MACE-MPA-0 (machine-learned potential) predicts that BeLi2SiTe4 (space group I-42m) has a c44 of 14.13 GPa, a polycrystalline Poisson's ratio ν (Hill average) of 0.319, a speed of sound (longitudinal, polycrystalline) of 3.351 km/s, a speed of sound (shear waves, polycrystal) of 1.729 km/s and a Debye temperature from elastic wave velocities of 190.6 K.
vdW-DF-C09 predicts that AuRuSc2 (space group Fm-3m) has a c44 of 64.11 GPa, a polycrystalline Poisson's ratio ν (Hill average) of 0.379, a speed of sound (longitudinal, polycrystalline) of 4.686 km/s, a speed of sound (shear waves, polycrystal) of 2.072 km/s and a Debye temperature from elastic wave velocities of 269.9 K.